DFT results

formula & space group & case & method & remark & lowest optical phonon at the zone centre (negative if imaginary) [cm⁻¹] \\
\hline
LiYSTe & P3m1 & - & HSE06 & - & 99.45 \\
KCd2InSe4 & I-42m & +2% biaxial strain in the (001) plane & PBEsol & doubtful: it relaxed to a cell whose proportions differ from the given one's by over 8% & 34.01 \\
PdP$_2$O$_6$ & Pmna & ε_[100] = +3%, uniaxial & r2SCAN & - & 54.59 \\
Mg$_2$C$_3$ & C2/m & ε_[001] = +2.4%, uniaxial & HSE06 & - & 234.1 \\